Calculated properties

We ran DFT-r2SCAN on Ga2SnTe [I-42d, #122] (+1.5% uniaxial strain along [100]) and found that its c is 12.44 Å, its crystal density is 5.320 g/cm^3, its mean NN distance is 2.661 Å, its shortest Te–X distance (X in the first shell) is 2.759 Å, its longest Te–neighbour distance in the first coordination sphere is 2.766 Å and its mean ε_trans is -0.470 %. When MgNa2SnS4 [I-4] is calculated with DFT-HSE06 (remark: doubtful: two programs disagree under PBEsol), the c is 10.17 Å.